Calculations on the (001) face of ScVGe (space group I4/mmm) with r2SCAN (remark: on (001), next to Sc) yield an energy of CH4's fragments side by side in r2SCAN of 1.26 eV.
Calculations on the (001) surface of Y5Th2Sc2 (space group Cmcm) with r2SCAN (remark: on (001), C next to Sc and Y, H to Sc, Th and Y) yield an energy of CH4's fragments side by side in r2SCAN of -1.24 eV.